Simulation summary

compound	symmetry	system	functional	remark	result
ordered Mg0.25Cd0.75O	P-43m	F substituting for O, in the growth that favours it most	r2SCAN with HSE06 band edges	-	formation energy at the VBM for charge state +1 -1.85 eV; formation energy at the VBM for charge state 0 -0.05 eV
MgS (magnesium sulphide)	R3m	Sc substituting for Mg, site 3a at 0 0 0.22, in the growth that favours it most	r2SCAN with HSE06 band edges	further charges may be stable	formation energy at the VBM for charge state +1 -2.19 eV
KLi2AsSe4	I-42m	K vacancy, in the growth that favours it most	r2SCAN+rVV10 with HSE06 band edges	further charges may be stable	formation energy at the VBM for charge state +3 2.19 eV; formation energy at the VBM for charge state +1 1.56 eV; formation energy at the VBM for charge state 0 1.33 eV; formation energy at the VBM for charge state -1 1.99 eV
Ca5Ge3O11	P-1	N substituting for O, site 2i at 0.37 0.34 0.42, in the growth that favours it most	r2SCAN with HSE06 band edges	-	formation energy at the VBM for charge state +1 3.09 eV; formation energy at the VBM for charge state 0 3.10 eV; formation energy at the VBM for charge state -1 4.70 eV
CuInHfS4	Imma	Co substituting for Hf, in the growth that favours it most	r2SCAN with HSE06 band edges	-	formation energy at the VBM for charge state 0 1.58 eV; formation energy at the VBM for charge state -1 1.60 eV; formation energy at the VBM for charge state -2 2.79 eV
CuAlTeSe	Cc	Al-on-Cu antisite, in the growth that favours it most	r2SCAN with HSE06 band edges	further charges may be stable	formation energy at the VBM for charge state +2 -0.04 eV; formation energy at the VBM for charge state 0 2.57 eV; formation energy at the VBM for charge state -1 4.99 eV; formation energy at the VBM for charge state -2 6.82 eV; formation energy at the VBM for charge state -3 9.83 eV
cubic yttria	-	interstitial C atom, in the growth that favours it most	r2SCAN with HSE06 band edges	-	formation energy at the VBM for charge state +4 -5.73 eV; formation energy at the VBM for charge state +2 -1.20 eV; formation energy at the VBM for charge state +1 1.81 eV; formation energy at the VBM for charge state 0 5.36 eV; formation energy at the VBM for charge state -2 13.65 eV
Cu2CdGeSe2S2	Fmm2	In on Cd's site, in the growth that favours it most	r2SCAN with HSE06 band edges	-	formation energy at the VBM for charge state +1 -0.28 eV; formation energy at the VBM for charge state 0 0.92 eV; formation energy at the VBM for charge state -1 2.73 eV
AgPS	Pnma	Br on S's site, in the growth that favours it most	r2SCAN with HSE06 band edges	-	formation energy at the VBM for charge state +1 0.93 eV; formation energy at the VBM for charge state 0 1.34 eV; formation energy at the VBM for charge state -1 1.93 eV
Zn2AlO2N	Cmc21	S substituting for N, in equilibrium with the phases into which the crystal would decompose	r2SCAN with HSE06 band edges	further charges may be stable	formation energy at the VBM for charge state 0 3.41 eV
BeZnGe2As4	I-4	Fe on Zn's site, in the growth that favours it most	r2SCAN with HSE06 band edges	-	formation energy at the VBM for charge state +2 1.41 eV; formation energy at the VBM for charge state +1 0.63 eV; formation energy at the VBM for charge state 0 0.68 eV; formation energy at the VBM for charge state -1 1.47 eV; formation energy at the VBM for charge state -2 3.19 eV
AgGaGeS4	I-4	Ag vacancy, in the growth that favours it most	r2SCAN with HSE06 band edges	further charges may be stable	formation energy at the VBM for charge state +1 1.14 eV; formation energy at the VBM for charge state 0 1.08 eV; formation energy at the VBM for charge state -1 1.55 eV